Computed values

L21 FeCo$_{2}$Si
functional: MACE-MPA-0 (machine-learned potential)
volume of the conventional unit cell: 177.0 Å³
number of formula units Z: 4
volume per atom: 11.07 Å³

Sn2Ge3Se2S3 (Cm)
functional: SevenNet-l3i5 (machine-learned potential)
volume of the conventional unit cell: 509.4 Å³
number of atoms in the cell: 20

β-SrCN2 (R-3m)
functional: DFT-r2SCAN
unit cell volume (hexagonal axes): 207.0 Å³
number of atoms in the cell: 12

monoclinic Y$_{6}$SiS$_{5}$ (C2/m, no. 12)
functional: DFT-r2SCAN
unit cell volume: 524.9 Å³
number of atoms in the cell: 24